{"compound": "Ac1 O6 Tm1 W1", "space_group": "P312", "system": "point defect Gd_Ac", "method": "r2SCAN with HSE06 band edges", "remark": "further charges may be stable", "ZPL position for electron capture by a center of charge +1 [eV]": 3.68, "lattice relaxation energy for electron capture by the +1 charge state [eV]": 1.49, "mean phonon energy of the q → q − 1 electron-capture transition with q = +1 [meV]": 40, "HR factor S, lower limit (e⁻ capture, charge state +1)": 36.8, "classical activation energy for non-radiative electron capture by a centre of charge +1 [eV]": 0.80, "E_em (radiative e⁻ capture, initial charge +1) [eV]": 2.19}
{"compound": "Ba1 Se4 Sn2 Sr1", "space_group": "P2/m", "system": "point defect Va_Se, Wyck. 2n, x/a = 0.26, y/b = 0.5, z/c = 0.26", "method": "r2SCAN+rVV10 with HSE06 band edges", "remark": "further charges may be stable; By its imaginary polar vibration the perfect crystal would distort at 0 K, and these numbers are for the undistorted form", "zero-phonon line (ZPL) for hole capture at q = 0 [eV]": 0.91, "Franck-Condon shift d_FC for capture of a hole by a center of charge 0 [eV]": 0.54, "mean phonon energy of the q → q + 1 hole-capture transition with q = 0 [meV]": 10, "S (Huang–Rhys, lower bound) for h⁺ capture at q = 0": 56.1, "classical hole capture barrier (q = 0) [eV]": 0.06}
{"compound": "hexagonal Dy2O3", "system": "point defect Ca_Dy", "method": "r2SCAN with HSE06 band edges", "ZPL position for electron capture by a center of charge 0 [eV]": 5.00, "lattice relaxation energy for electron capture by the 0 charge state [eV]": 1.03, "mean phonon energy of the q → q − 1 electron-capture transition with q = 0 [meV]": 45, "HR factor S, lower limit (e⁻ capture, charge state 0)": 22.8, "classical activation energy for non-radiative electron capture by a centre of charge 0 [eV]": 3.84, "E_em (radiative e⁻ capture, initial charge 0) [eV]": 3.97}
{"compound": "Ga1 In1 O4 Zn1", "space_group": "R3m", "system": "point defect Ba_In", "method": "r2SCAN with HSE06 band edges", "remark": "further charges may be stable", "ZPL position for electron capture by a center of charge 0 [eV]": 2.28, "lattice relaxation energy for electron capture by the 0 charge state [eV]": 0.73, "mean phonon energy of the q → q − 1 electron-capture transition with q = 0 [meV]": 47, "HR factor S, lower limit (e⁻ capture, charge state 0)": 15.8, "classical activation energy for non-radiative electron capture by a centre of charge 0 [eV]": 0.82, "E_em (radiative e⁻ capture, initial charge 0) [eV]": 1.55}